DFT results

r²SCAN run on KNaMg2P2 (P4mm) finished: valence-band separation Ev1 − Ev2 = 0.00 eV
r²SCAN run on Li2Mg2TeO6 (C2/m) finished: valence-band separation Ev1 − Ev2 = 0.43 eV
r2SCAN+rVV10 run on C17H17BrO4 (P-1) finished: valence-band separation Ev1 − Ev2 = 0.01 eV
r2SCAN+rVV10 run on CH3NH3SnCl3 (Pm) finished: valence-band separation Ev1 − Ev2 = 2.08 eV
r2SCAN+rVV10 run on Sr8AuSb5 (I-4) finished: valence-band separation Ev1 − Ev2 = 0.00 eV
r2SCAN+rVV10 run on cesium hexachloroantimonate(V) (CsSbCl6) (C2/c) finished: valence-band separation Ev1 − Ev2 = 0.00 eV
r2SCAN+rVV10 run on Na2PdBr6 (P2_1/c) finished: valence-band separation Ev1 − Ev2 = 0.00 eV
r²SCAN run on FeAsSe (P2_1/c) finished: valence-band separation Ev1 − Ev2 = 0.00 eV
r2SCAN+rVV10 run on C7H9Cl3GaN (P-1) finished: valence-band separation Ev1 − Ev2 = 0.02 eV
r²SCAN run on AgV3O8 (P-3m1) finished: valence-band separation Ev1 − Ev2 = 0.00 eV
r²SCAN run on FePTe (P2_1/c) finished: valence-band separation Ev1 − Ev2 = 0.00 eV
r²SCAN run on MgTeO4 (Pnc2) finished: valence-band separation Ev1 − Ev2 = 0.05 eV
r²SCAN run on Cu2TeSeS2 (Cmc21) finished: valence-band separation Ev1 − Ev2 = 0.01 eV
r²SCAN run on Pa(SO4)2F (P-3m1) finished: valence-band separation Ev1 − Ev2 = 0.01 eV
r2SCAN+rVV10 run on ordered SrSe0.75S0.25 (P4/mmm) finished: valence-band separation Ev1 − Ev2 = 0.00 eV
r²SCAN run on Ca5Sn2P6 (Pbam) finished: valence-band separation Ev1 − Ev2 = 0.00 eV
r2SCAN+rVV10 run on CuGa5Te8 (P-42m) finished: valence-band separation Ev1 − Ev2 = 0.00 eV
r2SCAN+rVV10 run on C30H22N2O2S4 (P-1) finished: valence-band separation Ev1 − Ev2 = 0.70 eV
r²SCAN run on ScTaRh2Bi2 (Pmn21) finished: valence-band separation Ev1 − Ev2 = 0.14 eV
r²SCAN run on ScRuH3 (Cmc21) finished: valence-band separation Ev1 − Ev2 = 0.45 eV
r2SCAN+rVV10 run on Ba5Bi3F (I4/mcm) finished: valence-band separation Ev1 − Ev2 = 0.00 eV
r²SCAN run on NaLi3Th2Se6 (C2/m) finished: valence-band separation Ev1 − Ev2 = 0.39 eV
r²SCAN run on LaRuH5 (Immm) finished: valence-band separation Ev1 − Ev2 = 0.42 eV
r2SCAN+rVV10 run on Ba2GeTe5 (Cm) finished: valence-band separation Ev1 − Ev2 = 0.70 eV